According to DFT-HSE06, Ge2SeBr2 (Cm) has a calculated band gap of 1.66 eV.

At the GFN1-xTB (tight binding) level, 3C-silicon carbide (pressure: 8 GPa) shows a calculated band gap of 1.90 eV. In experiments on SiC (beta, F-43m) at ambient pressure, the band gap is 2.4 eV.

According to r2SCAN+rVV10, HgB2S4 (P-1) has a calculated band gap of 2.96 eV.

According to DFT-PBE, Ti3Ta2Al15 (Fmmm) has a calculated band gap of 0.00 eV.